Crystal  Symmetry  Theory  Mean distance from Ca to its 6 nearest neighbours [Å]  Mean distance from Ba to its 6 nearest neighbours [Å]
CaSr₃Ba₂O₆  C2/m  DFT-r2SCAN  2.495  2.683